According to PET-OMAD-S (machine-learned potential), Li2PtGa (F-43m, No. 216) (remark: without LO-TO splitting) has a highest phonon wavenumber at q = 0 (without LO–TO splitting) of 427 cm⁻¹.
At the r2SCAN+U level, SrFeScO4 (C2/m, No. 12) shows a magnetic moment per atom of 0.00 μB/atom.